Simulation summary

Ag8Hg3PdSn4Se16 (Cm, #8); r²SCAN+rVV10; conventional cell volume (64 atoms) 1741 Å³; volume per atom 27.21 Å³
CuInSbSe4 (Imma, #74); SevenNet-0 (machine-learned potential); conventional cell volume 714.2 Å³; number of formula units Z 4; volume per atom 25.51 Å³
SrCuAsF (P4/nmm, #129); vdW-DF2; conventional cell volume (Z = 2) 159.8 Å³; volume per atom 19.97 Å³
ZnN6 (C2, #5); DFT-PBEsol; conventional cell volume (28 atoms) 392.0 Å³
NbPd2Zn3 (P4mm); DFT-PBEsol; conventional cell volume (6 atoms) 86.61 Å³
hexagonal La2O3 (P-3m1); DFT-r2SCAN; conventional cell volume (Z = 1) 82.15 Å³
Ca3In (Pm-3m, #221); DFT-PBEsol; conventional cell volume (4 atoms) 127.1 Å³; volume per atom 31.77 Å³
Ca4ZnO5 (I4/mmm, #139); rigid-ion Morse (force field); conventional cell volume 258.0 Å³; number of formula units Z 2; volume per atom 12.90 Å³
HfSi6C4Ge3 (R3m, #160); DFT-PBE; conventional cell volume (hexagonal axes, Z = 3) 623.0 Å³; volume per atom 14.83 Å³
Th2Pd2In (P4/mbm, #127); DFT-r2SCAN; conventional cell volume 240.4 Å³; number of formula units Z 2
Cs2Th(AsO4)2 (I41/amd, #141); DFT-r2SCAN; conventional cell volume 1007 Å³; number of atoms in the cell 52
SrPt3Ga4 (P4/mmm); DFT-r2SCAN; conventional cell volume (Z = 1) 152.9 Å³
Hf2Ti4N3S3 (C2/c, #15); DFT-r2SCAN; conventional cell volume 624.0 Å³; number of formula units Z 4
Ge2BrCl3 (Pc, #7); optB86b-vdW; conventional cell volume 315.5 Å³; number of formula units Z 2; volume per atom 26.29 Å³
Li4MgN2 (R-3m, #166); DFT-r2SCAN; conventional cell volume (hexagonal axes, 21 atoms) 225.9 Å³
LaScP2 (P4/mmm, #123); DFT-PBEsol; conventional cell volume 91.00 Å³; number of atoms in the cell 4
HfTi3O8 (Immm, #71); DFT-PBE; conventional cell volume 268.8 Å³; number of formula units Z 2; volume per atom 11.20 Å³
CrVO3 (R3c, #161); r²SCAN+U; conventional cell volume (hexagonal axes) 297.6 Å³; number of atoms in the cell 30; volume per atom 9.920 Å³
BaAlSnH (P3m1, #156); DFT-HSE06; conventional cell volume 97.23 Å³; number of atoms in the cell 4
MgZn3Po4 (P-43m); HISS; conventional cell volume 261.6 Å³; number of formula units Z 1
MgCdY6Al4 (P4/mmm); HSE12; conventional cell volume 292.2 Å³; number of formula units Z 1
LaZnSi (I-4m2, #119); DFT-r2SCAN; conventional cell volume 268.5 Å³; number of atoms in the cell 12
ScTiCo4 (F-43m, #216); r²SCAN+rVV10; conventional cell volume (Z = 4) 295.2 Å³; volume per atom 12.30 Å³
Zr2Zn3Ga (Pmm2); HSE12s; conventional cell volume (6 atoms) 104.3 Å³